Simulation summary

Compound  Space group  Functional  Remark  Result
ordered AlTe0.5S2.5  Pmc21, #26  r2SCAN+rVV10  -  unit-cell volume 364.3 Å³; number of atoms in the cell 16
CoIrNi2Si4  Pm, #6  PBEsol  -  volume of the unit cell 99.02 Å³; number of formula units Z 1; volume per atom 12.38 Å³
AgBi3S2Te3  R3m, #160  PBE  -  unit cell volume (hexagonal axes) 849.1 Å³; number of atoms in the cell 27
CuMgZn  Pm, #6  PET-MAD-S 1.6 (machine-learned potential)  doubtful  unit-cell volume (Z = 2) 88.59 Å³; volume per atom 14.77 Å³
Cd2MgTe4Zn  Cm, #8  MACE-MPA-0+D3(BJ) (machine-learned potential)  -  cell volume V 526.8 Å³; number of atoms in the cell 16
AuIn2  Fm-3m, #225  PBE  -  unit-cell volume 299.1 Å³; number of atoms in the cell 12
IrTe6Br3  R-3c  r2SCAN+rVV10  -  unit-cell volume (hexagonal axes, 60 atoms) 1858 Å³; volume per atom 30.97 Å³
GaInN2Ti6  Fm-3m, #225  r2SCAN  -  conventional cell volume 567.2 Å³; number of formula units Z 4